Computed values

Crystal	Space group	Method	Result
Pb₂SiSe₄	P2₁/c, no. 14	r²SCAN+rVV10	elastic modulus c44 11.8 GPa; elastic modulus c55 21.2 GPa; elastic modulus c66 11.1 GPa; elastic modulus c15 -1.2 GPa; elastic modulus c25 -1.2 GPa; elastic modulus c35 -2.8 GPa
KNaNpCl6	P-31c	r²SCAN+rVV10	electron effective mass mn* (density of states) 26 m_0; Nc at 300 K 3.4e+21 per cm³; E(next same-spin CB) − E(lowest CB) 0.00 eV; energy offset to the CBM of the other spin channel 0.47 eV; effective hole mass 39 m_0; density of states effective mass of holes 17 m_0
Ca₂La₄Bi₃N₂	I4/mmm, no. 139	r²SCAN+rVV10	calculated band gap Eg 0.00 eV
PtCuGaAl	F4̄3m, no. 216	vdW-DF2	D(E) averaged from about 0.2 eV below to about 0.2 eV above EF 0.241 states/eV per atom; Fermi-surface average of vF 10.80 10⁵ m/s